DFT results

Crystal & Symmetry & Case & Functional & Remark & Result \\
\hline
tetragonal Ba$_4$BiTe$_2$Cl & I4/mmm & - & r2SCAN+rVV10 & - & E_above_hull 49 meV/atom; cohesion energy 4.20 eV/atom; mass density 5.18 g cm⁻³; DFT+SOC formation energy -1.967 eV/atom \\
rhombohedral LiBa$_4$Tl$_3$ & R$\bar{3}$m & - & r2SCAN & - & ρλ product along the least favorable axis 106 ×10⁻¹⁶ Ω m² \\
rhombohedral Co$_3$Ni$_2$Al$_5$ & R$\bar{3}$m & - & r2SCAN & - & formation energy -0.60 eV/atom \\
monoclinic Mg$_2$Ge$_3$O$_8$ & C2/m & interstitial germanium & HSE06 & - & (4+/2+) thermodynamic transition level above the valence band edge 2.90 eV; (4+/2+) thermodynamic transition level below the conduction band edge 2.42 eV; (1−/2−) thermodynamic transition level above the valence band edge 4.48 eV; (1−/2−) thermodynamic transition level below the conduction band edge 0.83 eV \\
ScMoBC & Cmcm & (101) surface & PBEsol & - & workfunction 4.01 eV \\
hexagonal ZnGa$_3$Al$_3$ & P6$_3$/m & - & r2SCAN & - & shortest Ga–Al distance 2.76 angstrom; shortest Zn–Ga distance 2.78 angstrom \\
monoclinic Mn$_2$Ag$_2$AlS$_6$ & C2/m & (010) surface plane, 10.1 Å thick & PBEsol & - & average nearest-neighbor distance 2.285 angstrom; vertical distance between the film's topmost and bottommost nuclei 8.662 angstrom; separation of the closest pair of atoms 2.215 angstrom \\
rhombohedral Na$_3$PbIn$_3$O$_8$ & R$\bar{3}$m & - & r2SCAN & - & formation energy -1.68 eV/atom \\
monoclinic K$_3$VO$_3$S & P2$_1$/m & hydrogen interstitial & r2SCAN with HSE06 band edges & - & free-to-bound emission linewidth at room temperature (hole capture in charge state 0) 0.66 eV \\
monoclinic Nb$_2$V$_4$O$_9$ & Cc & (11$\bar{1}$) surface plane & r2SCAN & may be polar & surface energy 1.51 J/m^2 \\
monoclinic HfZr$_5$P$_6$ & C2/m & - & r2SCAN & - & bulk modulus K 143 GPa \\
cubic AuAgZnIn & F$\bar{4}$3m & - & PBEsol & without LO-TO splitting & highest-frequency Γ mode without LO–TO splitting 139 cm-1 \\
monoclinic NiPd$_3$Zn & C2/m & - & r2SCAN & - & PDOS(E$_F$) of nickel 3d orbitals per eV per atom of Ni 0.85; PDOS(E$_F$) of palladium 4d orbitals per eV per atom of Pd 0.38; PDOS(E$_F$) of zinc 3d orbitals per eV per atom of Zn 0.008 \\
rhombohedral USn & R$\bar{3}$m & +0.8% [0001] uniaxial strain & HSE06 & doubtful: it relaxed to a cell whose proportions differ from the given one's by over 8% & density of electronic states g(E) within roughly 0.2 eV on either side of the Fermi level 0.578 states/eV per atom; spin polarization near the Fermi level 2.04 %; largest local spin magnetic moment μ$_{spin}$ 2.049 μB; E$_{strained}$ − E$_{unstrained}$ 0.804 meV/atom; uniaxial stress σ (positive in tension) 1.197 GPa \\
trigonal Ca$_3$Fe$_3$SbSi$_2$O$_{14}$ & P321 & - & HSE06 & - & calculated smallest direct gap 4.26 eV; calculated band gap with SOC 4.07 eV \\
cubic Li$_2$IrGa & F$\bar{4}$3m & (331) surface plane & r2SCAN & - & surface energy 1.14 J/m^2 \\
amorphous Al$_2$O$_3$–HfO$_2$ (47.1 mol% Al$_2$O$_3$, 52.9 mol% HfO$_2$) & - & - & r2SCAN+rVV10 & a learned potential made the glass & Cahill-Watson-Pohl minimum thermal conductivity at room temperature 1.1 W/m-K; Cahill-Pohl minimum thermal conductivity at high temperature 1.4 W/m-K; v$_L$ 5.89 km s⁻¹; shear wave velocity 3.17 km s⁻¹ \\
orthorhombic Sr$_2$InRhO$_5$ & Cmc2$_1$ & - & r2SCAN & - & elastic constant C$_{11}$ 226 GPa; elastic constant C$_{12}$ 68.2 GPa; elastic constant C$_{13}$ 53.7 GPa; elastic constant C$_{22}$ 262 GPa; elastic constant C$_{23}$ 86.8 GPa; elastic constant C$_{33}$ 88.5 GPa \\
RuIr3O8 & Immm & (101) surface, ending in half a plane of Ru over O & r2SCAN & - & μ$_{loc}$ (topmost Ru atoms) 0.35 μB \\
A15 Nb$_3$Sn & - & cobalt substitutional on tin, substituted fraction x = 1/8 & HSE06 & - & density of electronic states g(E) within roughly 0.4 eV on either side of the Fermi level 0.857 states/eV per atom \\
orthorhombic MgCoNi$_{14}$ & Amm2 & - & r2SCAN+SOC & - & orbital moment μ$_L$ of Co for spins parallel to the c axis 0.078 μB \\
triclinic PI$_3$ & P$\bar{1}$ & - & rVV10 & without LO-TO splitting & highest-frequency Γ mode without LO–TO splitting 287 cm-1 \\
monoclinic Y$_4$Co$_2$Sn$_5$ & C2/m & (010) in-plane biaxial strain of +0.5% & HSE06 & - & calculated band-gap energy 0.00 eV \\
trigonal Ba$_2$CuZnO$_2$Se$_2$ & P3m1 & - & r2SCAN & - & vibrational free energy at 50 K 32 meV/atom; vibrational free energy at 100 K 27 meV/atom; vibrational free energy at 200 K 5 meV/atom; vibrational free energy at 298 K -27 meV/atom; vibrational free energy at 600 K -169 meV/atom; vibrational free energy at 1000 K -415 meV/atom \\